First-principles data

Crystal; Space group; Theory; Result
alpha-ThSi2-type AmSi2; -; r2SCAN meta-GGA; "V_zz(Si) -2.55 ×10²¹ V/m²; EFG asymmetry parameter η at the Si site 0.51"
Cs2Cu2AuI6; C2/m; r2SCAN+rVV10; "V_zz(Cs) 3.89 ×10²¹ V/m²; EFG asymmetry parameter η at the Cs site 0.14; Cs NQCC (absolute value) 0.323 MHz; position of the highest-frequency peak in the cesium NQR spectrum 0.069 MHz; V_zz(Cu) 7.05 ×10²¹ V/m²; EFG asymmetry parameter η at the Cu site 0.29"
TiNbMnRh; P4mm; r2SCAN meta-GGA; "V_zz(Ti) 0.97 ×10²¹ V/m²; EFG asymmetry parameter η at the Ti site 0.00; Ti NQCC (absolute value) 5.82 MHz; position of the highest-frequency peak in the titanium NQR spectrum 1.25 MHz; V_zz(Nb) -1.40 ×10²¹ V/m²; EFG asymmetry parameter η at the Nb site 0.00"
Cu2SnTe2; C2/c; r2SCAN+rVV10; "V_zz(Cu) 5.91 ×10²¹ V/m²; EFG asymmetry parameter η at the Cu site 0.45; Cu NQCC (absolute value) 31.4 MHz; position of the highest-frequency peak in the copper NQR spectrum 16.2 MHz; V_zz(Sn) -6.61 ×10²¹ V/m²; EFG asymmetry parameter η at the Sn site 0.44"
SiTe2; Ibam; r2SCAN+rVV10; "V_zz(Si) 0.37 ×10²¹ V/m²; EFG asymmetry parameter η at the Si site 0.83; V_zz(Te) -55.4 ×10²¹ V/m²; EFG asymmetry parameter η at the Te site 0.49"
multilayer Ti3C2 MXene; -; r2SCAN meta-GGA; "V_zz(C) 0.40 ×10²¹ V/m²; EFG asymmetry parameter η at the C site 0.00"
GdCoAl5; P4/mmm; r2SCAN meta-GGA; "V_zz(Gd) -0.34 ×10²¹ V/m²; EFG asymmetry parameter η at the Gd site 0.93; Gd NQCC (absolute value) 10.3 MHz; position of the highest-frequency peak in the gadolinium NQR spectrum 5.87 MHz"
Mg3Sn2O7; Cmc2_1; r2SCAN meta-GGA; "V_zz(Sn) 4.08 ×10²¹ V/m²; EFG asymmetry parameter η at the Sn site 0.86"